compound; symmetry; method; remark; result
CaLaCo2H6; Fm-3m; r²SCAN; -; "volume of the conventional unit cell 374.0 Å³; number of atoms in the cell 40"
CrNb3N4; R-3m, no. 166; SevenNet-l3i5 (machine-learned potential); -; unit cell volume (hexagonal axes, Z = 3) 248.2 Å³
Zr3CaSr2O9; Pm, no. 6; r²SCAN; -; "cell volume V 814.1 Å³; number of atoms in the cell 60"
CrCuAgF6; P42nm, no. 102; PBE+U; -; "conventional cell volume 241.9 Å³; number of atoms in the cell 18"
Ca2CN2H2; P-3m1, no. 164; rev-vdW-DF2; -; volume of the unit cell (7 atoms) 96.99 Å³
Ga4BAs5; R3m, no. 160; GFN1-xTB (tight binding); -; volume of the conventional unit cell (hexagonal axes, Z = 3) 653.6 Å³
ZnPt4Cr; P4/mmm, no. 123; GGA-PBEsol; not the ground state; "unit cell volume (Z = 1) 84.07 Å³; volume per atom 14.01 Å³"
CdSiTe3; C2/m, no. 12; vdW-DF3-opt2; -; "volume of the conventional unit cell 662.0 Å³; number of formula units Z 4; volume per atom 33.10 Å³"
Fe3F8·2H2O; C2/m, no. 12; r2SCAN+U; -; "unit cell volume 369.9 Å³; number of atoms in the cell 34; volume per atom 10.88 Å³"
Sn3CoHf5; P63/mcm, no. 193; r²SCAN; -; "unit cell volume 366.3 Å³; number of formula units Z 2; volume per atom 20.35 Å³"
Np4LaO12; P-1, no. 2; r2SCAN+U; -; "cell volume V 294.8 Å³; number of formula units Z 1"
CoAl (cobalt monoaluminide); R-3m, no. 166; GGA-PBEsol; -; "conventional cell volume (hexagonal axes) 71.69 Å³; number of formula units Z 3"
HgPb5Se3Te3; P3m1, no. 156; GGA-PBEsol; -; "conventional cell volume 357.6 Å³; number of atoms in the cell 12"
V2YB6; Immm, no. 71; GGA-PBE; -; volume of the unit cell (18 atoms) 173.3 Å³
Rb3Ag2F11; I4/mmm; r²SCAN; -; "cell volume 582.4 Å³; number of atoms in the cell 32"
Y6N5F; C2/m; PET-MAD-S 1.6 (machine-learned potential); -; "volume of the conventional unit cell 354.9 Å³; number of formula units Z 2; volume per atom 14.79 Å³"
PtWNb2; Immm, no. 71; SG4; -; "unit cell volume 131.7 Å³; number of formula units Z 2"
Pt2YGe2; I4/mmm, no. 139; GGA-PBEsol; -; unit cell volume (10 atoms) 181.8 Å³
BaCu2O2; I41/amd; HSE; -; unit cell volume (Z = 4) 332.6 Å³
InCd2PN4; Pmn21, no. 31; GGA-PBEsol; -; volume of the unit cell (16 atoms) 212.1 Å³
TlPdMg4; I422, no. 97; PET-OMat-S (machine-learned potential); -; conventional cell volume (12 atoms) 258.6 Å³
CuCaP; P63/mmc, no. 194; r2SCANh; -; "unit-cell volume (6 atoms) 110.1 Å³; volume per atom 18.35 Å³"
WTaSi; P-62m, no. 189; r²SCAN; -; unit cell volume (Z = 3) 137.7 Å³
Ir2RuZr; P4/mmm, no. 123; r²SCAN; -; "cell volume V 61.80 Å³; number of atoms in the cell 4"